ThCeN2Te (I4mm) | r2SCAN | hole mass (in the ab plane): 0.43 m_e | hole mass (along c): 1.2 m_e
SnVHf10Sb4 (I422) | r2SCAN | field gradient Vzz (V): 3.16 ×10²¹ V/m² | field gradient's asymmetry (V): 0.02 | quadrupole coupling size (V): 3.98 MHz | highest NQR line (V): 0.852 MHz | field gradient Vzz (Sn): -5.38 ×10²¹ V/m² | field gradient's asymmetry (Sn): 0.01
KH2SeI (Pmma) | r²SCAN+rVV10 | electron mass within layers: 0.45 m_e | electron density of states mass: 0.40 m_e | effective density of conduction states at 300 K: 6.3e+18 per cm³ | distance to the next conduction band: 0.71 eV | hole mass: 1.2 m_e | hole mass within layers: 2.2 m_e
TiLi5P3 (C2/c) | r2SCAN | energy above hull: 12 meV/atom | cohesive energy: 3.41 eV/atom | density: 1.95 g/cm³
sulvanite NbCu3Te4 (P-43m), fluorine-on-tellurium substitution, under the most favorable growth conditions for the defect | r²SCAN+rVV10 with HSE06 band edges (remark: further charges may be stable) | formation energy with Fermi level in mid gap: 2.25 eV
(110)-oriented Au4HfMg3 surface (P4/mmm), film 11.4 angstroms in thickness | HISS | density of states within about 0.2 eV of the Fermi level: 0.373 states/eV per atom
ceria (cerium dioxide) (Fm-3m), +1.5% (111) biaxial strain, out-of-plane dimension fixed | PBEsol | energy relative to the unstrained cell: 6.705 meV/atom | mean in-plane stress, positive in tension: 5.834 GPa
LiYbPb (P-6m2) | r2SCAN | states at the Fermi level: 1.24 per eV per atom
Co6Zn4MgO16 (Cm) | r²SCAN+U | electron mass (along b): 1.7 m_e | electron mass (along a): 1.8 m_e
SnKCsI4 (I4mm) | r²SCAN+rVV10 | nearest neighbours (Sn–I): 3.05 Å | nearest neighbours (K–I): 3.50 Å | nearest neighbours (Cs–I): 3.66 Å
monazite NdPO4(001)/cubic YNiBi(110) | r²SCAN+rVV10 | work of separation: 1.31 J/m² | shortest distance across: 2.21 Å | interface dipole: -0.201 eV
Ga6CoCa (P4/mmm) | r2SCAN | elastic constant (C11): 138 GPa | elastic constant (C12): 40.6 GPa | elastic constant (C13): 61.3 GPa | elastic constant (C33): 126 GPa | elastic constant (C44): 37.7 GPa | elastic constant (C66): 39.7 GPa